{"formula": "MnRh3N", "sg": "Pm-3m", "xc": "r2SCAN meta-GGA", "ρ [g/cm3]": 9.58, "ΔE vs. competing phases [meV/atom]": 165, "atomization energy per atom [eV per atom]": 4.94, "density of states at the Fermi level [per eV per atom]": 0.60}
{"formula": "GeP", "sg": "Fm-3m", "case": "wavelength: 800, thickness: 10", "xc": "PBEsol, for the best-conducting or the mean polarisation", "photon energy for an interband contribution of 1 to the imaginary permittivity (light polarized along the best-conducting direction or polarization-averaged) [eV]": 0.93}
{"formula": "MnFeO4", "sg": "Cmcm", "xc": "r2SCAN+U", "maximum local magnetic moment [μ_B]": 3.91, "spontaneous magnetization [T]": 0.50, "lowest energy among non-FM spin configurations, referenced to FM [meV per magnetic atom]": -140}
{"formula": "MgHg(CO3)2", "sg": "R-3", "xc": "r2SCAN meta-GGA", "ρ [g/cm3]": 5.38, "ΔE vs. competing phases [meV/atom]": -10, "atomization energy per atom [eV per atom]": 5.07}